Computed values

Compound, Symmetry, Case, Functional, Remark, Result
MgCdZn2O4, No. 156, -, DFT (LDA), -, calculated maximum gap around the Fermi energy 0.440 eV; calculated E_gap (HOMO-LUMO) 0.440 eV
FeO, No. 131, -, a study of an altermagnet's splitting in HSE06 (with r2SCAN+U's k-mesh correction), from a coarse k-mesh, HSE06 mean altermagnetic band splitting 0.903 eV
ordered CdSe0.5Te0.5, No. 156, "neutral cadmium vacancy defect (site 2 of 6), 36-atom cell", PBE+D3(BJ), doubtful, net spin magnetization integrated over the cell 0.000 μB
SrCS3, No. 161, -, hybrid DFT (HSE06), -, calculated band gap 1.9 eV